First-principles data

SnGeO4 (Pmmm); SG4; cell volume V: 130.5 Å³; number of formula units Z: 2
MoN2 (R3m); r²SCAN; cell volume V (hexagonal axes): 112.4 Å³; number of atoms in the cell: 9; volume per atom: 12.49 Å³
C<sub>12</sub>H<sub>15</sub>ClN<sub>4</sub>O<sub>3</sub> (P-1); r2SCAN+rVV10; cell volume V: 648.2 Å³; number of atoms in the cell: 70
corundum-type Ti2O3 (R-3c); MACE-MPA-0 (machine-learned potential); cell volume V (hexagonal axes): 316.8 Å³; number of atoms in the cell: 30
Mg2ZnV2O8 (C2/m); AM05; cell volume V (26 atoms): 287.7 Å³
F<sub>4</sub>O<sub>2</sub>Rb<sub>2</sub>Te (C2/m); r2SCAN+D4; cell volume V: 299.5 Å³; number of atoms in the cell: 18; volume per atom: 16.64 Å³
InPdSrZn<sub>2</sub> (Imm2); HSE06; cell volume V (Z = 2): 224.2 Å³; volume per atom: 22.42 Å³
BaPb<sub>3</sub>S<sub>5</sub>SeSr<sub>2</sub> (Cm); PET-MAD-S 1.6 (machine-learned potential); cell volume V: 688.2 Å³; number of formula units Z: 2
AlC<sub>2</sub>Ta<sub>2</sub>Zr<sub>3</sub> (P3m1); SCAN; cell volume V: 131.5 Å³; number of formula units Z: 1
GeNa<sub>2</sub>Zn (Cmcm); r²SCAN; cell volume V: 366.9 Å³; number of formula units Z: 4; volume per atom: 22.93 Å³
Cs<sub>2</sub>K<sub>3</sub>LiO<sub>2</sub>Te (P-4m2); r²SCAN; cell volume V (Z = 1): 295.3 Å³; volume per atom: 32.81 Å³
PdAgCu (P3m1); rMS-RPBEl; cell volume V (3 atoms): 43.76 Å³
NiPtSi<sub>2</sub> (Pmn2<sub>1</sub>); PBE; cell volume V (Z = 2): 111.1 Å³
PtS (P42/m); PET-OMAD-S (machine-learned potential); cell volume V: 269.4 Å³; number of formula units Z: 8
MgO<sub>2</sub>Sn (P4mm); LDA; cell volume V (Z = 1): 66.90 Å³
metacinnabar (HgS); PBE; cell volume V (8 atoms): 216.1 Å³
IrS<sub>2</sub> (Pnma); r²SCAN; cell volume V: 403.9 Å³; number of formula units Z: 8; volume per atom: 16.83 Å³
KNaRbSb (F-43m); r²SCAN; cell volume V (16 atoms): 551.2 Å³
tetragonal O<sub>3</sub>SrTi (I4/mcm); r²SCAN; cell volume V (20 atoms): 238.3 Å³; volume per atom: 11.92 Å³
MgCdSSe (Pmm2); PBEsol; cell volume V: 101.1 Å³; number of formula units Z: 1
Tm2Ni2Al (Immm); r²SCAN (remark: doubtful); cell volume V (10 atoms): 182.0 Å³; volume per atom: 18.20 Å³
CoCuNi<sub>2</sub> (P4mm); PBE; cell volume V: 44.56 Å³; number of atoms in the cell: 4
CuGe<sub>2</sub>MnSr (I-4m2); r²SCAN; cell volume V (Z = 2): 194.2 Å³
CaLa17Sc6O36 (P1); HSE06; cell volume V (Z = 1): 981.0 Å³